crystal; symmetry; functional; result
Nb3Co2Cu; P-3m1; r2SCAN+rVV10; "cell volume 84.45 Å³; number of atoms in the cell 6; volume per atom 14.08 Å³"
HfSi; Cmmm; WC; "cell volume 68.60 Å³; number of formula units Z 2"